Calculations on Zr4TlC3Sb in R3m, no. 160 with r²SCAN yield a magnetic moment per formula unit of 0.00 μB.
Calculations on Cd2CoMnSi2O10 in P-1, no. 2 with r²SCAN yield a magnetic moment per formula unit of 0.00 μB.
Calculations on inverse Heusler Mn2CoGe in F-43m, no. 216 with LDA (remark: doubtful) yield a magnetic moment per formula unit of 2.99 μB.
With r²SCAN, we obtain for Cs2BiReO6 in R3, no. 146 a magnetic moment per formula unit of 0.00 μB.
With r²SCAN, we obtain for NH4VHCl2 in P21/m, no. 11 a magnetic moment per formula unit of 0.00 μB.
With PBEsol, we obtain for MgVCoPd5 in P4/mmm, no. 123 a magnetic moment per formula unit of 1.32 μB.
With r²SCAN, we obtain for LiCu2S2 in P3m1, no. 156 a magnetic moment per formula unit of 0.00 μB.
Calculations on Sr3Zn3In in C2/m, no. 12 with r²SCAN yield a magnetic moment per formula unit of 0.37 μB.
Calculations on PdCu6 in R-3m, no. 166 with r²SCAN yield a magnetic moment per formula unit of 0.00 μB.
Calculations on Co2NiAl3 in P-3m1, no. 164 with TPSS yield a magnetic moment per formula unit of 1.30 μB.
Calculations on PbHgO3 in R-3, no. 148 with r²SCAN yield a magnetic moment per formula unit of 0.00 μB.
Calculations on Ti2NiAl7 in I4/mmm, no. 139 with r²SCAN yield a magnetic moment per formula unit of 0.00 μB.